DFT results

| compound | theory | remark | electron barrier [eV] | hole barrier [eV] |
|---|---|---|---|---|
| RhBi2/3C-SiC(001) interface | r2SCAN with HSE06 band edges | this method failed its lab check | 0.90 | 1.32 |
| LaGa2(10-12) [P6/mmm]/AlGaAs2(100) [P-4m2] [zincblende (110)] | r2SCAN+rVV10 with HSE06 band edges | this method failed a lab check: a barrier's change between two metals on one substrate | 0.990 | 0.760 |
| ScPt(110) [Pm-3m]/RbCaF3(110) [Pm-3m], fit 4 | r2SCAN+rVV10 with HSE06 band edges | this method failed a lab check: a barrier's change between two metals on one substrate | 1.90 | 6.82 |
| PdSb2 on 3C-SiC(110) | r2SCAN with HSE06 band edges | this method failed its lab check | 0.58 | 1.64 |
| RhO2/GaP(110) interface | r2SCAN with HSE06 band edges | this method failed its lab check | 1.13 | 1.10 |
| NbN(10-10) [P-6m2]/Li2Se(111) [Fm-3m], fit 2 | r2SCAN+rVV10 with HSE06 band edges | this method failed a lab check: a barrier's change between two metals on one substrate | 3.39 | 0.284 |
| NbN/InGaP2(001) interface | r2SCAN with HSE06 band edges | this method failed a lab check: a barrier's change between two contacts on one III–V crystal; this method failed a lab check: a barrier's change between two nitrides or other such compounds on Si or Ge | 1.04 | 0.69 |
| YGe(001) [Cmcm]/MgO(100) [Fm-3m] | r2SCAN+rVV10 with HSE06 band edges | this method failed a lab check: a barrier's change between two metals on one substrate | 2.41 | 4.29 |